## Zr₂ThF₁₂ (C2/m)
r2SCAN results
shear modulus: 53.7 GPa
Young's modulus: 138 GPa
Poisson ratio: 0.29
density: 5.18 g/cm³
hydrostatic bulk modulus: 107 GPa
universal anisotropy index: 0.34